{"formula": "YLaSbTe", "sg": "R3m", "xc": "r²SCAN+rVV10", "N(E_F) including spin-orbit coupling [per eV per atom]": 0.42}
{"formula": "PdIr₂Mg₃GdLa₂", "sg": "Amm2", "xc": "DFT-r2SCAN", "N(E_F) including spin-orbit coupling [per eV per atom]": 0.58}
{"formula": "Ir₄Ru₄Co", "sg": "I4/mmm", "xc": "DFT-r2SCAN", "N(E_F) including spin-orbit coupling [per eV per atom]": 0.87, "atomisation energy per atom including spin-orbit effects [eV/atom]": 6.05}
{"formula": "KPtUS3", "sg": "Cmcm", "xc": "DFT-r2SCAN", "N(E_F) including spin-orbit coupling [per eV per atom]": 0.42}
{"formula": "tantalum phosphide (TaP)", "sg": "I4₁md", "xc": "DFT-r2SCAN", "N(E_F) including spin-orbit coupling [per eV per atom]": 0.04, "atomisation energy per atom including spin-orbit effects [eV/atom]": 6.48}
{"formula": "PdLa₈As₃Te₄", "sg": "R-3m", "xc": "r²SCAN+rVV10", "N(E_F) including spin-orbit coupling [per eV per atom]": 0.47}
{"formula": "ordered Ba₀.₅Sr₁.₅Pt", "sg": "C2/m", "xc": "r²SCAN+rVV10", "N(E_F) including spin-orbit coupling [per eV per atom]": 0.41}
{"formula": "AuCu₁₄As", "sg": "Amm2", "xc": "DFT-r2SCAN", "N(E_F) including spin-orbit coupling [per eV per atom]": 0.32}
{"formula": "Sn₂InNi₃", "sg": "P6/mmm", "xc": "DFT-r2SCAN", "N(E_F) including spin-orbit coupling [per eV per atom]": 0.33}
{"formula": "PbRb₆F₁₂", "sg": "R-3", "xc": "DFT-r2SCAN", "N(E_F) including spin-orbit coupling [per eV per atom]": 0.77}
{"formula": "SnInTi₆", "sg": "Amm2", "xc": "DFT-r2SCAN", "N(E_F) including spin-orbit coupling [per eV per atom]": 0.88}
{"formula": "BiSnIn₄", "sg": "Pmmn", "xc": "DFT-r2SCAN", "N(E_F) including spin-orbit coupling [per eV per atom]": 0.48}
{"formula": "TaRu3", "sg": "Imm2", "xc": "DFT-r2SCAN", "N(E_F) including spin-orbit coupling [per eV per atom]": 0.61, "atomisation energy per atom including spin-orbit effects [eV/atom]": 6.62}
{"formula": "Cs2TmTe3O12", "sg": "R-3m", "xc": "DFT-r2SCAN", "remark": "4f levels left out", "N(E_F) including spin-orbit coupling [per eV per atom]": 0.35}
{"formula": "Au₄MgBa₂Si₃", "sg": "P-4m2", "xc": "DFT-r2SCAN", "N(E_F) including spin-orbit coupling [per eV per atom]": 0.35}
{"formula": "SnPdTe", "sg": "Pca2₁", "xc": "DFT-r2SCAN", "N(E_F) including spin-orbit coupling [per eV per atom]": 0.16}